Task: estimate the LDA result for Sc4Ru7Ge6 (Im-3m).
Answer: energy of formation -0.66 eV/atom

Q: What does r²SCAN give for LaPt₃Ge (P4mm, no. 99)?
A: The energy of formation is -1.02 eV/atom.

Q: What does MACE-MPA-0 (machine-learned potential) give for CeCuOS (P4/nmm, no. 129)?
A: The energy of formation is -2.03 eV/atom.

Task: estimate the GGA-PBEsol result for Zr₄NbCN₄ (R3m, no. 160).
Answer: energy of formation -1.63 eV/atom

Q: What does HSE give for Tl₂MnFCl₃ (Immm, no. 71) (remark: not the ground state)?
A: The energy of formation is -1.58 eV/atom.

Q: What does r²SCAN give for VCuGe₂ (P4/nmm, no. 129)?
A: The energy of formation is -0.10 eV/atom.

Task: estimate the AM05 result for Nb₂Rh (I4/mcm, no. 140) (remark: doubtful: it includes the strain energy of another functional's geometry).
Answer: energy of formation -0.25 eV/atom

Task: estimate the r2SCAN+rVV10 result for NaClO₂·3H₂O (P-1, no. 2).
Answer: energy of formation -0.98 eV/atom

Task: estimate the r2SCAN+rVV10 result for Cu₂MnHfS₄ (Pc, no. 7).
Answer: energy of formation -1.03 eV/atom

Q: What does r2SCAN+rVV10 give for MgZn4S5 (P3m1)?
A: The energy of formation is -1.10 eV/atom.

Q: What does r²SCAN give for ordered Cd₂BeS₀.₅Te₂.₅ (P3m1, no. 156)?
A: The energy of formation is -0.43 eV/atom.

Task: estimate the GGA-PBEsol result for ordered NaSe₀.₇₅S₀.₂₅ (P3m1, no. 156).
Answer: energy of formation -0.81 eV/atom